Simulation summary

We ran r²SCAN on Sc₆AuAl₅ in Cmmm, no. 65 and found that its colour CIELAB (L*) is 79, its colour CIELAB (a*) is 1, its colour CIELAB (b*) is 5 and its colour CIELAB (C*) is 5.
When Mg₂Au₆Sn in C2/m, no. 12 is calculated with r²SCAN, the colour CIELAB (L*) is 87, the colour CIELAB (a*) is 0.00, the colour CIELAB (b*) is 3 and the colour CIELAB (C*) is 3.
When Cr₃RhN in Pm3̄m, no. 221 is calculated with r²SCAN, the colour CIELAB (L*) is 80, the colour CIELAB (a*) is 1, the colour CIELAB (b*) is 4 and the colour CIELAB (C*) is 4.
We ran r²SCAN on BaSrZn₂ in P4/mmm, no. 123 and found that its colour CIELAB (L*) is 82, its colour CIELAB (a*) is 1, its colour CIELAB (b*) is 0.00 and its colour CIELAB (C*) is 1.
We ran r²SCAN on TaPd₁₄Cu in P4/mmm, no. 123 and found that its colour CIELAB (L*) is 84, its colour CIELAB (a*) is 1, its colour CIELAB (b*) is 3 and its colour CIELAB (C*) is 3.
We ran r²SCAN on CaZn₃ in Cmcm, no. 63 and found that its colour CIELAB (L*) is 82, its colour CIELAB (a*) is 1, its colour CIELAB (b*) is 1 and its colour CIELAB (C*) is 2.
When Ti₂NbAu in P4/mmm, no. 123 is calculated with r²SCAN, the colour CIELAB (L*) is 84, the colour CIELAB (a*) is 1, the colour CIELAB (b*) is 8 and the colour CIELAB (C*) is 8.
We ran r²SCAN on Ca₃Pt₇B₂ in R3̄m, no. 166 and found that its colour CIELAB (L*) is 81, its colour CIELAB (a*) is 1, its colour CIELAB (b*) is 8 and its colour CIELAB (C*) is 8.
When BaCaMg in P4/nmm is calculated with r²SCAN, the colour CIELAB (L*) is 88, the colour CIELAB (a*) is -8, the colour CIELAB (b*) is 16 and the colour CIELAB (C*) is 18.
We ran r2SCAN+rVV10 on BaCaNiZn in R3m and found that its colour CIELAB (L*) is 82, its colour CIELAB (a*) is 0.00, its colour CIELAB (b*) is 7 and its colour CIELAB (C*) is 7.
We ran r²SCAN on Sc4SnCSb in Cmcm and found that its colour CIELAB (L*) is 72, its colour CIELAB (a*) is 2, its colour CIELAB (b*) is 3 and its colour CIELAB (C*) is 3.
We ran r²SCAN on LaAgAu₂ in Pmmn, no. 59 and found that its colour CIELAB (L*) is 80, its colour CIELAB (a*) is 1, its colour CIELAB (b*) is 5 and its colour CIELAB (C*) is 5.
We ran r²SCAN on Sc₄Ni₂Cu₃ in P3̄m1, no. 164 and found that its colour CIELAB (L*) is 76, its colour CIELAB (a*) is 1, its colour CIELAB (b*) is 7 and its colour CIELAB (C*) is 7.
We ran r²SCAN on W₂Cr in I4/mmm, no. 139 and found that its colour CIELAB (L*) is 80, its colour CIELAB (a*) is 2, its colour CIELAB (b*) is -2 and its colour CIELAB (C*) is 3.
When Ni₅Zn in P6̄2m, no. 189 is calculated with r²SCAN, the colour CIELAB (L*) is 84, the colour CIELAB (a*) is 2, the colour CIELAB (b*) is 4 and the colour CIELAB (C*) is 5.
When Nb₃Rh₂Pt₃ in Pmmm, no. 47 is calculated with r²SCAN, the colour CIELAB (L*) is 84, the colour CIELAB (a*) is 0.00, the colour CIELAB (b*) is 2 and the colour CIELAB (C*) is 2.
When LaY3 in P-6m2 is calculated with r²SCAN, the colour CIELAB (L*) is 82, the colour CIELAB (a*) is -1, the colour CIELAB (b*) is 1 and the colour CIELAB (C*) is 1.
When CaZr2Pt2 in I4/mmm is calculated with r²SCAN, the colour CIELAB (L*) is 71, the colour CIELAB (a*) is -4, the colour CIELAB (b*) is 0.00 and the colour CIELAB (C*) is 4.
We ran r²SCAN on TiAl3 in I4/mmm and found that its colour CIELAB (L*) is 79, its colour CIELAB (a*) is -2, its colour CIELAB (b*) is 0.00 and its colour CIELAB (C*) is 2.
We ran r²SCAN on Na₂Ag₃Cd in R3̄m, no. 166 and found that its colour CIELAB (L*) is 94, its colour CIELAB (a*) is -2, its colour CIELAB (b*) is 3 and its colour CIELAB (C*) is 4.
When MgPd₆Bi in P4/mmm, no. 123 is calculated with r²SCAN, the colour CIELAB (L*) is 83, the colour CIELAB (a*) is 1, the colour CIELAB (b*) is 1 and the colour CIELAB (C*) is 1.
We ran r²SCAN on Th₅Pb₄ in P6₃/mcm, no. 193 and found that its colour CIELAB (L*) is 79, its colour CIELAB (a*) is -3, its colour CIELAB (b*) is 4 and its colour CIELAB (C*) is 5.
When Y₃HfIr₄ in P4/mmm, no. 123 is calculated with r²SCAN, the colour CIELAB (L*) is 75, the colour CIELAB (a*) is 7, the colour CIELAB (b*) is 15 and the colour CIELAB (C*) is 16.
We ran r²SCAN on V₂WOs in Fm3̄m, no. 225 and found that its colour CIELAB (L*) is 81, its colour CIELAB (a*) is -2, its colour CIELAB (b*) is 1 and its colour CIELAB (C*) is 2.
We ran r²SCAN on TiRuP in Pnma, no. 62 and found that its colour CIELAB (L*) is 78, its colour CIELAB (a*) is -1, its colour CIELAB (b*) is 3 and its colour CIELAB (C*) is 3.
When LaIrAl4Si2 in P4/mmm is calculated with r²SCAN, the colour CIELAB (L*) is 78, the colour CIELAB (a*) is 0.00, the colour CIELAB (b*) is 4 and the colour CIELAB (C*) is 4.
We ran r²SCAN on Ag₁₂AlSn₃ in P4/mmm, no. 123 and found that its colour CIELAB (L*) is 88, its colour CIELAB (a*) is 7, its colour CIELAB (b*) is 12 and its colour CIELAB (C*) is 14.
We ran r2SCAN+rVV10 on Ca₄Pd₃Sb₈ in P4̄m2, no. 115 and found that its colour CIELAB (L*) is 87, its colour CIELAB (a*) is -2, its colour CIELAB (b*) is 15 and its colour CIELAB (C*) is 15.
When SrCuP₂ in Fmm2, no. 42 is calculated with r²SCAN, the colour CIELAB (L*) is 65, the colour CIELAB (a*) is 0.00, the colour CIELAB (b*) is 4 and the colour CIELAB (C*) is 4.
We ran r²SCAN on SrMgIn₃ in I4̄m2, no. 119 and found that its colour CIELAB (L*) is 81, its colour CIELAB (a*) is 1, its colour CIELAB (b*) is 1 and its colour CIELAB (C*) is 1.
When La5Cu2Ga3Al15 in I4mm is calculated with r²SCAN, the colour CIELAB (L*) is 81, the colour CIELAB (a*) is 3, the colour CIELAB (b*) is 1 and the colour CIELAB (C*) is 3.
When NbMnFeSn in F4̄3m, no. 216 is calculated with r²SCAN, the colour CIELAB (L*) is 75, the colour CIELAB (a*) is 5, the colour CIELAB (b*) is -2 and the colour CIELAB (C*) is 6.